Simulation summary

SrPtGe3 (space group No. 107), n-type carriers
functional: r2SCAN+SOC
remark: The undoped crystal's own electrons and holes change the coefficient by 10 μV/K or more up to 10²¹ per cm³ at 300 K, up to 10²¹ at 600 K and up to 10²¹ at 900 K, and the second set's often at heavier doping and lower temperature too. Those values hang on the overlap, and on giving electrons and holes the same relaxation time. HSE06 gives these bands no gap
thermoelectric power at 600 K and a carrier density of 1e+18 cm⁻³: -7 μV K⁻¹
thermoelectric power at 600 K and a carrier density of 1e+19 cm⁻³: -7 μV K⁻¹
thermoelectric power at 600 K and a carrier density of 1e+20 cm⁻³: -7 μV K⁻¹
thermoelectric power at 600 K and a carrier density of 1e+21 cm⁻³: -9 μV K⁻¹